Computed values

| compound | space group | system | theory | remark | result | experiment |
|---|---|---|---|---|---|---|
| DyMoC2 | Pnma | - | r2SCAN meta-GGA | - | bulk modulus 210 GPa | - |
| Ca3Cu7Ge4 | Imm2 | - | r2SCAN meta-GGA | - | mean Bader basin volume (Ca) 12.9 Å³; mean Bader basin volume (Cu) 15.6 Å³; mean Bader basin volume (Ge) 21.1 Å³ | - |
| WRuP | Pnma | - | r2SCAN meta-GGA | - | interband ε2 (0.5 eV) 43; interband ε2 (0.75 eV) 27; interband ε2 (1 eV) 23; interband ε2 (1.25 eV) 27; interband ε2 (1.5 eV) 36; interband ε2 (2 eV) 27 | - |
| NiNb2S4Se2 | C2/m | +2.4% shear strain between [001] and [010] | r²SCAN+rVV10 | - | density of states within about 0.2 eV of the Fermi level 0.174 states/eV per atom | - |
| Sr2V2O7 | C2/m | (010) face, terminated by Sr over 2 O, from the bulk band edges | r2SCAN meta-GGA | - | surface ionization energy 5.46 eV | - |
| YMgHg2 | Fm-3m | - | r2SCAN meta-GGA | - | wavelength (dip in reflectance) 400 nm; reflectance (dip in reflectance) 55 % | - |
| Cs2Mg3SnAs4 | Cm | - | r²SCAN+rVV10 | - | bulk modulus 34 GPa | - |
| beta-Sn | - | -1% biaxial strain in the (110) plane | GFN1-xTB (tight binding) | without LO-TO splitting | top optical phonon 210 cm⁻¹ | unstrained Sn (β-Sn, I41/amd): highest zone-centre phonon = 132.5 cm⁻¹ (Γ5 mode, neutron scattering) |
| Sc2MgNbC | P4/mmm | - | r2SCAN meta-GGA | - | reflectance (450 nm) 40 %; reflectance (550 nm) 46 %; reflectance (633 nm) 48 %; reflectance (650 nm) 47 % | - |
| Y2Sb | P4/nmm | - | HSE06 hybrid DFT | - | lowest optical phonon at the zone centre (negative if imaginary) 80.53 cm⁻¹ | - |
| cubic CaF2 | - | lanthanum incorporated on the calcium sublattice (LaCa) | HSE06 hybrid DFT | the host may rearrange around La_Ca(-2); some electrons of La_Ca(-2) may be the host's own; a lower state of La_Ca(-2) may be missing; shallow levels aren't counted | lowest stable charge -2 e | - |
| CaO2 | Pna21 | (100) face, terminated by O over Ca, from the bulk band edges | HSE06 hybrid DFT | - | surface electron affinity 0.13 eV | - |
| TiGe2(010) [Fddd] on top of SrS(100) [Fm-3m] | - | - | r²SCAN+rVV10 | this method failed a lab check: work of separation | work of separation 0.66 J/m² | - |
| I-42d CuAlSe2(110) on F-43m SiGe(110) | - | - | HSE06 hybrid DFT | not checked against measurements | valence offset (film less substrate) -1.13 eV | - |
| CaLaPdSi2 | C2/m | - | r2SCAN meta-GGA | - | bulk modulus 75 GPa | - |
| LaRu3Si2 | P6/mmm | (10-10) face, terminated by a half layer of LaRu over Si | r2SCAN meta-GGA | - | tensile surface stress averaged over directions 2.0 N/m | - |
| YNi3Ag2 | P6/mmm | - | GGA-PBEsol | - | lowest optical phonon at the zone centre (negative if imaginary) -59.92 cm⁻¹ | - |
| Pb2PuO5 | C2/m | - | HSE06 hybrid DFT | - | calculated band gap 2.46 eV | - |
| RhAs2 | P21/c | - | r2SCAN meta-GGA | - | bulk modulus 148 GPa | - |
| Ti2NbPd | P4/mmm | - | r2SCAN meta-GGA | - | unscreened plasma energy of free electrons 5.05 eV; least unscreened plasma energy over polarisations 4.37 eV; lowest plasmon 11.14 eV; plasmonic quality −ε1/ε2 at 633 nm 0.43; sunlight absorbed by an opaque piece 32 %; daylight through a 10 nm film 18 % | - |
| Zn2InRuO6 | C2/c | - | r²SCAN shifted to the HSE06 gap | - | refractive index at 589 nm (at 25° from a) 2.42; refractive index at 589 nm (at 26° from b) 2.43; refractive index at 589 nm (at 8° from c) 2.78 | - |
| Ca2CdAs2 | Cmc21 | - | r2SCAN meta-GGA | - | band gap's slope at 300 K (by vibrations at a fixed lattice) -0.29 meV/K; band gap's zero point shift (by vibrations at a fixed lattice) -56 meV; band gap's shift at 300 K (by vibrations at a fixed lattice) -119 meV | - |
| Gd2O3(110) [Ia-3] covered by CsPbCl3(110) [Pm-3m] | - | - | r²SCAN+rVV10 with HSE06 band edges | 4f levels left out | valence offset (film less substrate) 1.58 eV | - |
| A15 V3Pd | - | +2.4% shear strain between [110] and [001] | BEEF-vdW | - | density of states within about 0.2 eV of the Fermi level 1.638 states/eV per atom | - |
| HgS | Pm-3n | - | r²SCAN+rVV10 | - | energy of formation -0.07 eV per atom | HgS (P3121): formation enthalpy = -58.16 kJ/mol (298 K, red form) |
| orthorhombic CaHfO3 | Pnma | (100) face | r²SCAN+rVV10 | - | surface energy 1.70 J/m² | - |
| Ca2ZnCrN4 | Pmn21 | - | r²SCAN shifted to the HSE06 gap | - | refractive index at long wavelengths 2.63; electronic permittivity 6.90; refractive index at 589 nm 2.98; birefringence at long wavelengths 0.197; birefringence at 589 nm 0.492; onset of direct absorption at 1 per μm 2.18 eV | - |
| AgI3O8 | Pnc2 | fluorine incorporated on the oxygen sublattice (FO), site 4c at 0.08 0.25 0.41 | HSE06 hybrid DFT | - | transition level above valence band (+1/-1) 1.95 eV; transition level below conduction band (+1/-1) 1.77 eV | - |
| LaYO3 | R-3 | (0001) face, 10.2 Å film | HSE06 hybrid DFT | - | surface ionization energy 3.55 eV | - |
| Rb3NiO2 | P42/mnm | - | r²SCAN+rVV10 | - | mean electron mass 3.80 electron masses | - |
| Ru4Al3B2 | P4/mmm | - | HSE06 + SOC | - | undoped Seebeck coefficient (300 K) -1 μV/K; undoped Seebeck coefficient (600 K) 0 μV/K; undoped Seebeck coefficient (900 K) 2 μV/K | - |
| Ca2Ag5 | Ibam | - | r2SCAN meta-GGA | - | nearest neighbours (Ag–Ag) 2.81 Å; nearest neighbours (Ca–Ag) 3.07 Å | - |